Computed values

[r2SCAN meta-GGA] intermetallic W3Mo8 [C2/m]: hull distance = 3 meV atom⁻¹, atomization energy per atom = 6.27 eV per atom, Fermi-level density of states = 0.50 per eV per atom, unrenormalized Sommerfeld coefficient γ0 = 13.1 mJ/(mol K²), crystallographic density Dx = 12.68 g/cm^3, formation energy E_f calculated with spin–orbit coupling (SOC) = 0.004 eV per atom
[r2SCAN meta-GGA] intermetallic TaNi14In [P4/mmm]: hull distance = 65 meV atom⁻¹, atomization energy per atom = 4.77 eV per atom, Fermi-level density of states = 0.99 per eV per atom, unrenormalized Sommerfeld coefficient γ0 = 37.4 mJ/(mol K²), crystallographic density Dx = 10.15 g/cm^3, formation energy E_f calculated with spin–orbit coupling (SOC) = -0.057 eV per atom
[r2SCAN meta-GGA] intermetallic Sc2FeGa3 [P-1]: hull distance = 38 meV atom⁻¹, atomization energy per atom = 4.05 eV per atom, Fermi-level density of states = 0.53 per eV per atom, unrenormalized Sommerfeld coefficient γ0 = 7.50 mJ/(mol K²), crystallographic density Dx = 5.74 g/cm^3
[r2SCAN meta-GGA] La2AuAl7 [P4mm]: hull distance = 0.0 meV atom⁻¹, atomization energy per atom = 4.20 eV per atom, Fermi-level density of states = 0.24 per eV per atom, unrenormalized Sommerfeld coefficient γ0 = 5.7 mJ/(mol K²), crystallographic density Dx = 5.24 g/cm^3, formation energy E_f calculated with spin–orbit coupling (SOC) = -0.569 eV per atom
[r2SCAN meta-GGA] zirconium aluminum carbide Zr2AlC [R-3m]: hull distance = 74 meV atom⁻¹, atomization energy per atom = 6.36 eV per atom, Fermi-level density of states = 0.30 per eV per atom, unrenormalized Sommerfeld coefficient γ0 = 2.80 mJ/(mol K²), crystallographic density Dx = 5.31 g/cm^3; vs measured: Zr2AlC (P63/mmc): density = 5.3 g/cm³ (theoretical density from lattice parameters)
[r2SCAN meta-GGA] bismuth gallium sulfide BiGa2S4 [P4/nnc]: heat capacity at constant volume (50 K) = 49.0 J/(mol K), heat capacity at constant volume (100 K) = 94.5 J/(mol K), heat capacity at constant volume (200 K) = 142.1 J/(mol K), heat capacity at constant volume (298 K) = 158.2 J/(mol K), heat capacity at constant volume (600 K) = 170.1 J/(mol K), heat capacity at constant volume (1000 K) = 172.9 J/(mol K)
[r2SCAN meta-GGA] intermetallic La5Rh2In [I4/mcm]: hull distance = 14 meV atom⁻¹, atomization energy per atom = 4.74 eV per atom, Fermi-level density of states = 0.85 per eV per atom, unrenormalized Sommerfeld coefficient γ0 = 16.00 mJ/(mol K²), crystallographic density Dx = 7.17 g/cm^3
[r2SCAN meta-GGA] intermetallic NbAl2 [Cmmm]: hull distance = 55 meV atom⁻¹, atomization energy per atom = 4.94 eV per atom, Fermi-level density of states = 0.42 per eV per atom, unrenormalized Sommerfeld coefficient γ0 = 2.97 mJ/(mol K²), crystallographic density Dx = 5.05 g/cm^3
[r2SCAN, quasi-harmonic to first order, at constant pressure, with the electrons' part, if any] Zr5C3N2 [R-3m]: constant-pressure heat capacity Cp at room temperature computed with the r2SCAN functional = 195 J/(mol K)
[r2SCAN meta-GGA] Cu3In2(PO4)4 [P2_1/c]: vibrational entropy S_vib at T = 50 K = 28 J/(mol K), vibrational entropy S_vib at T = 100 K = 110 J/(mol K), vibrational entropy S_vib at T = 200 K = 282 J/(mol K), vibrational entropy S_vib at T = 298 K = 430 J/(mol K), vibrational entropy S_vib at T = 600 K = 770 J/(mol K), vibrational entropy S_vib at T = 1000 K = 1062 J/(mol K)
[r2SCAN meta-GGA] intermetallic UIrGa [P-62m]: hull distance = 0.0 meV atom⁻¹, atomization energy per atom = 5.90 eV per atom, Fermi-level density of states = 0.53 per eV per atom, unrenormalized Sommerfeld coefficient γ0 = 3.72 mJ/(mol K²), crystallographic density Dx = 14.62 g/cm^3, formation energy E_f calculated with spin–orbit coupling (SOC) = -0.787 eV per atom; vs measured: Sommerfeld coefficient = 41.1 mJ/(mol K²) (ZrNiAl type, low-temperature C/T, lowest T or extrapolated to 0 K)
[r2SCAN, quasi-harmonic to first order, at constant pressure, with the electrons' part, if any] K4ZnSeS2 [P-1]: constant-pressure heat capacity Cp at room temperature computed with the r2SCAN functional = 196.8 J/(mol K)